Simulation summary

Compound & Symmetry & Method & Result \\
\hline
ordered CaMo0.5W0.5O4 & P2/c, no. 13 & GGA-PBEsol & unit cell volume (24 atoms) 305.2 Å³ \\
Cd2HfO4 & Cmmm, no. 65 & MACE-MPA-0 (machine-learned potential) & unit cell volume 199.0 Å³; number of atoms in the cell 14; volume per atom 14.22 Å³ \\